Calculated properties

ordered Hf0.5Zr0.5O2 (space group #4) was studied in DD-RSH-CAM with spin-orbit coupling, where its calculated DD-RSH-CAM E_g(min. direct) − E_g(fundamental) equals 0.06 eV.

Within DD-RSH-CAM with spin-orbit coupling, PbGeS2 (space group #26) is found to have a calculated DD-RSH-CAM E_g(min. direct) − E_g(fundamental) of 0.40 eV.